We ran r2SCAN+rVV10 on ordered Ba0.5Ca0.5AgSb (P-3m1, trigonal) and found that its E_hull is 1 meV/atom, its cohesive energy (E_coh) is 3.59 eV per atom, its D_calc is 6.32 g/cm3 and its ΔHf (incl. SOC) is -0.864 eV per atom.
We ran r2SCAN+rVV10 on KSr2InBr6 (R3) and found that its E_hull is 69 meV/atom, its cohesive energy (E_coh) is 3.58 eV per atom and its D_calc is 3.56 g/cm3.
We ran r2SCAN+rVV10 on RbBaHgBr5 (C2/c) and found that its E_hull is 108 meV/atom, its cohesive energy (E_coh) is 2.97 eV per atom, its D_calc is 4.21 g/cm3 and its ΔHf (incl. SOC) is -1.571 eV per atom.
We ran r2SCAN+rVV10 on PaHTeS (R3m, rhombohedral) and found that its E_hull is 0.0 meV/atom, its cohesive energy (E_coh) is 4.88 eV per atom, its D_calc is 7.28 g/cm3 and its ΔHf (incl. SOC) is -1.214 eV per atom.
We ran DFT (r2SCAN) on Rb2NaPuOF5 (I4mm, tetragonal) and found that its E_hull is 62 meV/atom, its cohesive energy (E_coh) is 4.55 eV per atom, its D_calc is 5.11 g/cm3 and its ΔHf (incl. SOC) is -3.249 eV per atom.
Measurements on NaAlAs2O7 (monoclinic) find a density of 4.02 g/cm³ (directly measured density). We ran DFT (r2SCAN) on NaAlAs2O7 (P21/c, monoclinic) and found that its E_hull is 0.0 meV/atom, its cohesive energy (E_coh) is 4.71 eV per atom and its D_calc is 4.03 g/cm3.
When CaAl2SiO6 (Ca-Tschermak's pyroxene, C2/c) is measured, the density is 3.44 g/cm³. We ran DFT (r2SCAN) on CaAl2SiO6 (Cc, monoclinic) and found that its E_hull is 56 meV/atom, its cohesive energy (E_coh) is 6.35 eV per atom and its D_calc is 3.44 g/cm3.
We ran r2SCAN+U+rVV10 on Mn(NH3)2F2 (C2/m, monoclinic) and found that its E_hull is 0.0 meV/atom and its D_calc is 2.36 g/cm3.
When PbGe4Se5 (C2/m) is calculated with DFT (r2SCAN), the E_hull is 105 meV/atom, the cohesive energy (E_coh) is 3.32 eV per atom, the D_calc is 6.23 g/cm3 and the ΔHf (incl. SOC) is -0.203 eV per atom.
When LiMg4V3O12 (I-42d, tetragonal) is calculated with DFT (r2SCAN), the E_hull is 5 meV/atom, the cohesive energy (E_coh) is 5.62 eV per atom and the D_calc is 3.37 g/cm3.
We ran r2SCAN+rVV10 on Na2TlNpBr6 (R3) and found that its E_hull is 60 meV/atom, its cohesive energy (E_coh) is 3.49 eV per atom, its D_calc is 4.84 g/cm3 and its ΔHf (incl. SOC) is -1.602 eV per atom.
When Ba2HoInSe5 (Cmc21, orthorhombic) is calculated with r2SCAN+rVV10 (remark: 4f levels left out), the E_hull is 0.0 meV/atom and the D_calc is 5.93 g/cm3.
We ran r2SCAN+rVV10 on C8H10FeN4O6S2 (P-1, triclinic) and found that its E_hull is 129 meV/atom, its cohesive energy (E_coh) is 4.82 eV per atom and its D_calc is 2.08 g/cm3.
When Ca2CoVO6 (P21/m, monoclinic) is calculated with r2SCAN+U, the E_hull is 88 meV/atom and the D_calc is 4.41 g/cm3.
We ran r2SCAN+U on trirutile Ta2VO6 and found that its E_hull is 0.0 meV/atom, its D_calc is 8.09 g/cm3 and its ΔHf (incl. SOC) is -3.029 eV per atom.
When NaTl2MoCl6 (R-3m) is calculated with r2SCAN+U+rVV10, the E_hull is 5 meV/atom, the D_calc is 4.53 g/cm3 and the ΔHf (incl. SOC) is -1.377 eV per atom.
When Rb2SrCd2S4 (C2/m, monoclinic) is calculated with r2SCAN+rVV10, the E_hull is 13 meV/atom, the cohesive energy (E_coh) is 3.45 eV per atom and the D_calc is 4.00 g/cm3.
We ran DFT (r2SCAN) on rubidium metasilicate (Rb2SiO3) (P21/c, monoclinic) and found that its E_hull is 0.0 meV/atom, its cohesive energy (E_coh) is 4.95 eV per atom and its D_calc is 3.64 g/cm3.
We ran DFT (r2SCAN) on lanthanum orthoantimonate (LaSbO4) (C2/c, monoclinic) and found that its E_hull is 43 meV/atom, its cohesive energy (E_coh) is 5.51 eV per atom, its D_calc is 6.43 g/cm3 and its ΔHf (incl. SOC) is -2.531 eV per atom.
We ran r2SCAN+rVV10 on Cs2PuCl4F2 (C2/m, monoclinic) and found that its E_hull is 38 meV/atom, its cohesive energy (E_coh) is 4.12 eV per atom, its D_calc is 4.44 g/cm3 and its ΔHf (incl. SOC) is -2.776 eV per atom.
When BaBe2VF8 (R-3) is calculated with r2SCAN+U, the E_hull is 9 meV/atom and the D_calc is 4.08 g/cm3.
We ran r2SCAN+U on ZnCoP2O7 (P21/c, monoclinic) and found that its E_hull is 0.0 meV/atom and its D_calc is 4.09 g/cm3.
When K2U3WO12 (P-1, triclinic) is calculated with r2SCAN+U, the E_hull is 77 meV/atom and the D_calc is 5.77 g/cm3.
Measurements on Na2Se2 (P63/mmc) find a density of 3.35 g/cm³ (Li2O2 type). We ran r2SCAN+rVV10 on sodium diselenide (Na2Se2) (P63/mmc, hexagonal) and found that its E_hull is 0.0 meV/atom, its cohesive energy (E_coh) is 2.90 eV per atom and its D_calc is 3.43 g/cm3.
We ran r2SCAN+rVV10 on Rb2KNpS4 (P2/m, monoclinic) and found that its E_hull is 61 meV/atom, its cohesive energy (E_coh) is 4.00 eV per atom, its D_calc is 4.04 g/cm3 and its ΔHf (incl. SOC) is -1.534 eV per atom.
When CmHBr2 (P63/mmc, hexagonal) is calculated with r2SCAN+rVV10, the E_hull is 0.0 meV/atom, the cohesive energy (E_coh) is 4.02 eV per atom, the D_calc is 7.31 g/cm3, the total moment μ_tot is 0.00 μB per formula unit and the ΔHf (incl. SOC) is -1.645 eV per atom.
When Li2AcNpF8 (I-4, tetragonal) is calculated with r2SCAN+U, the E_hull is 66 meV/atom and the D_calc is 6.19 g/cm3.
We ran DFT (r2SCAN) on CuBS2 (I-42d) and found that its E_hull is 0.0 meV/atom, its cohesive energy (E_coh) is 4.44 eV per atom and its D_calc is 4.09 g/cm3.
When Rb2UBr2Cl4 (C2/m, monoclinic) is calculated with r2SCAN+U, the E_hull is 3 meV/atom and the D_calc is 3.78 g/cm3.
We ran r2SCAN+rVV10 on Cs2PuI4Cl2 (C2/m, monoclinic) and found that its E_hull is 20 meV/atom, its cohesive energy (E_coh) is 3.28 eV per atom, its D_calc is 4.92 g/cm3 and its ΔHf (incl. SOC) is -1.766 eV per atom.
When Mg2MoO4 (P4122, tetragonal) is calculated with r2SCAN+U, the E_hull is 30 meV/atom and the D_calc is 4.39 g/cm3.
We ran DFT (r2SCAN) on BiNpO4(OH)2 (P-1, triclinic) and found that its E_hull is 75 meV/atom, its cohesive energy (E_coh) is 4.62 eV per atom, its D_calc is 7.02 g/cm3 and its ΔHf (incl. SOC) is -1.766 eV per atom.